When Cu3TaSe3S (space group R3m) (at T = 600 K) is calculated with r²SCAN, the 50% quantile of the κ_L-weighted phonon frequency distribution for a 100 nm grain size is 39 cm^-1 and the 90% quantile of the κ_L-weighted phonon frequency distribution for a 100 nm grain size is 70 cm^-1.
When Sc3PdNi2 (space group P4/mmm) is calculated with MACE-MPA-0 (machine-learned potential) (remark: without LO-TO splitting), the maximum zone-center phonon frequency (no LO-TO splitting) is 216 cm^-1.
We ran r²SCAN on Y3IrPd2 (space group Cmmm) and found that its interband imaginary permittivity ε″ at 0.5 eV is 51, its interband imaginary permittivity ε″ at 0.75 eV is 25, its interband imaginary permittivity ε″ at 1 eV is 19, its interband imaginary permittivity ε″ at 1.25 eV is 18, its interband imaginary permittivity ε″ at 1.5 eV is 14 and its interband imaginary permittivity ε″ at 2 eV is 9.1.
When Zn3Sn (space group P-1) is calculated with r²SCAN, the free-carrier plasma energy without interband screening is 5.46 eV, the lowest principal unscreened plasma frequency is 3.80 eV, the lowest plasmon energy ħω_pl is 12.54 eV, the plasmonic FOM (−Re ε/Im ε) at 633 nm is 0.28, the solar absorptance α_s (opaque) is 30 % and the light transmittance τ_v of a 10 nm layer is 12 %.
We ran DFT-LDA on Cd2HgZnSe4 (space group R3m) and found that its volume per atom is 26.3 Å^3/atom.
When Nd2MgNiO6 (space group R-3) (temperature: 300) is calculated with Boltzmann equation in the hybrid HSE06, the directionally averaged HSE06 κ_L at room temperature is 2.34 W/m·K, the lattice contribution to the thermal conductivity at room temperature, minimized over direction (Boltzmann equation, HSE06 hybrid functional) is 2.22 W/m·K, the κ_L,max/κ_L,min at room temperature (HSE06, BTE) is 1.16, the average frequency-normalised phonon broadening at room temperature at the HSE06 level is 3.8 % and the off-diagonal share of the lattice thermal conductivity at room temperature in an HSE06 BTE calculation is 16.23 %.
We ran r²SCAN on Ni13As2 (space group P-1) and found that its total magnetic moment per atom is 0.44 μ_B/atom.
When CdCl2-type NiI2 (space group R-3m) (at T = 300 K) is calculated with r2SCAN+U+rVV10, the phonon thermal conductivity along the a axis is 6.4 W/m·K, the lattice contribution to the b-axis thermal conductivity is 6.4 W/m·K and the κ_L along c is 0.80 W/m·K.
We ran r2SCAN+rVV10 on BiSbS3 (space group Pnma) and found that its one-dimensional r.m.s. amplitude of vibration of bismuth atoms at 0 K is 0.039 Å, its one-dimensional r.m.s. amplitude of vibration of antimony atoms at 0 K is 0.044 Å and its one-dimensional r.m.s. amplitude of vibration of sulfur atoms at 0 K is 0.057 Å.
We ran r²SCAN on SrLaMgTaO6 (space group Pc) (remark: signs depend on the cell's orientation) and found that its d11 is -1.3 pC/N, its d12 is 0.3 pC/N, its d13 is 0.4 pC/N, its d15 is 1.8 pC/N, its d24 is -2.6 pC/N and its d26 is -1.8 pC/N.
When CaYbAsBr (space group R3m) is calculated with r2SCAN+rVV10, the formation energy from the elements is -1.76 eV/atom.
When YIrO5 (space group C2/c) is calculated with r²SCAN, the 400–700 nm absorption cross section per volume of a sphere in water in the small-particle limit is 18 μm²/μm³ and the 700–1350 nm absorption cross section per volume of a sphere in water in the small-particle limit is 3.8 μm²/μm³.